Simulation summary

Formula  Space group  Case  Functional  Remark  Result
hexagonal BaAu₅  P6/mmm  -  r²SCAN+D3(BJ)-ATM  -  near-Fermi-level density of states (DOS, window half-width ≈ 0.4 eV) 0.396 states/eV per atom
monoclinic LaMo₂O₇F  P2/c  -  HSE06  -  computed E_gap 4.62 eV
tetragonal YScV₂O₈  I4̄  -  PBEsol  -  mean clamped-ion dielectric constant 5.636; polarization-averaged long-wavelength refractive index 2.374; birefringence (ne − no) -0.136
Sr3CaRh  C2221  -  r²SCAN+rVV10  -  mean Bader charge on strontium atoms 0.69 e; mean Bader charge on calcium atoms 0.93 e; mean Bader charge on rhodium atoms -2.99 e
Fe2MoO4  C2/m  -  r²SCAN+U  -  bulk modulus B 183 GPa
triclinic Sr₃Te₄O₁₁  P1̄  holes  HSE06 with spin–orbit coupling  -  thermopower at 600 K for a doping level of 1e+18 cm⁻³ 756 μV/K; thermopower at 600 K for a doping level of 1e+19 cm⁻³ 557 μV/K; thermopower at 600 K for a doping level of 1e+20 cm⁻³ 359 μV/K; thermopower at 600 K for a doping level of 1e+21 cm⁻³ 157 μV/K
PdCuAg2  Pmma  -  r2SCAN  -  ωp 6.82 eV; root-mean-square Fermi velocity 9.95 ×10⁵ m/s; ρλ 10.9 ×10⁻¹⁶ Ω m²; ωp,min 6.55 eV; largest principal plasma frequency 7.21 eV; product of bulk resistivity and mean free path (ρ0λ) along the optimal axis 10.1 ×10⁻¹⁶ Ω m²
monoclinic Na₅Co₂O₅  C2/c  -  r²SCAN+U shifted to the HSE06 gap  -  direct absorption onset at α = 1 μm⁻¹ 3.03 eV; computed absorption onset relative to the band gap 0.06 eV; direct-transition absorption coefficient α(589 nm) 0.00 per μm; ideal solar cell efficiency for a 0.5 μm thick absorber with direct absorption only 4.0 %
SrF₂(110) [Fm3̄m] deposited on WS₂(0001) [P6₃/mmc], coincidence cell 2  -  -  r²SCAN+rVV10  -  work of separation (WoS) 0.303 J/m^2; closest atomic contact across the interface 3.14 Å; interface dipole potential step ΔV -0.168 eV
tetragonal La₃V₂N₆  I4/mmm  -  r2SCAN  -  C11 268 GPa; C12 151 GPa; C13 88.6 GPa; C33 283 GPa; C44 74.1 GPa; C66 150 GPa
GaSb/ZnₓMg₁₋ₓTe (x = 0.6875) interface on a (110) GaSb substrate  -  -  HSE06 with spin–orbit coupling  this method failed a lab check: barrier for electrons  CBM of Zn₀.₆₈₇₅Mg₀.₃₁₂₅Te relative to GaSb 0.656 eV
tetragonal Sr₂MnO₃F  P4/nmm  -  r²SCAN+U  -  E(VB) − E(VB−1) in the spin channel of the valence-band maximum 0.00 eV